Calculated properties

r²SCAN predicts that LiWS2 (F-43m) has a unit-cell volume (64 atoms) of 966.4 Å³.
r²SCAN predicts that IrAl (Pm) has a conventional cell volume of 113.8 Å³, a number of formula units Z of 4 and a volume per atom of 14.22 Å³.
PBEsol predicts that Au (Im-3m) has a unit cell volume of 34.71 Å³ and a number of atoms in the cell of 2.
r²SCAN gives spinel LiTi2O4 (Fd-3m) a cell volume V (56 atoms) of 590.2 Å³ and a volume per atom of 10.54 Å³.